Computed values

crystal	space group	theory	result
Ba₃RuN₃	P6₃/m	DFT-r2SCAN	energy above the hull (EAH) 0.0 meV/atom; E_coh 4.50 eV/atom; DOS at EF 0.15 per eV per atom; unenhanced Sommerfeld coefficient γ 2.45 mJ/(mol K²); density ρ 5.66 g/cm³
UNiAs₂	P4/nmm	DFT-r2SCAN	energy above the hull (EAH) 20 meV/atom; E_coh 4.73 eV/atom; DOS at EF 0.58 per eV per atom; unenhanced Sommerfeld coefficient γ 5.44 mJ/(mol K²); density ρ 10.14 g/cm³; formation energy with SOC -0.775 eV/atom